Computed values

compound	symmetry	functional	largest spin moment within a sphere [μB]
Ti5Nb5V2	C2/m	DFT (r2SCAN)	1.98